Q: What does HSE06 + spin-orbit coupling give for valence-band holes in TiGaLaO5 in C2/c?
A: The Seebeck coefficient at 900 K (doping 1e+18 per cm³) is 821 μV/K, the Seebeck coefficient at 900 K (doping 1e+19 per cm³) is 623 μV/K, the Seebeck coefficient at 900 K (doping 1e+20 per cm³) is 424 μV/K and the Seebeck coefficient at 900 K (doping 1e+21 per cm³) is 228 μV/K.

Task: estimate the r²SCAN+D3(BJ) result for SbSe2 in Pa-3.
Answer: formation energy 0.0 eV per atom

Q: What does hybrid DFT (HSE06) give for SnMgCs2S4 in C2?
A: The calculated least direct gap is 3.72 eV.

Q: What does r²SCAN shifted to the HSE06 gap give for Ac2PrCs3O6 in C2/m (remark: 4f levels left out)?
A: The onset of direct absorption at 1 per μm is 4.04 eV, the calculated onset above band gap is 0.19 eV, the onset of direct absorption at 10 per μm is 5.33 eV, the direct absorption at 589 nm is 0.00 per μm and the efficiency of an ideal solar cell 0.5 μm thick by direct absorption is 0.0 %.

Task: estimate the r²SCAN+rVV10 result for Sn2TlBr5 in I4/mcm.
Answer: mean on site force constant (Tl) 17 N/m, mean on site force constant (Sn) 55 N/m and mean on site force constant (Br) 44 N/m

Task: estimate the MACE-MPA-0 (machine-learned potential) result for ZnCuAgGeTe4 in I-4 (+0.75% (001) biaxial strain).
Answer: lowest optical phonon at the zone centre (negative if imaginary) 39.37 cm⁻¹

Task: estimate the r²SCAN+D3(BJ) result for Al2Si in P-3m1 (remark: without LO-TO splitting).
Answer: highest zone-center phonon frequency 333 cm⁻¹

Q: What does r²SCAN+rVV10 give for Bi6SnLa2 in C2/m?
A: The interband ε2 (0.5 eV) is 69, the interband ε2 (0.75 eV) is 55, the interband ε2 (1 eV) is 54, the interband ε2 (1.25 eV) is 41, the interband ε2 (1.5 eV) is 37 and the interband ε2 (2 eV) is 25.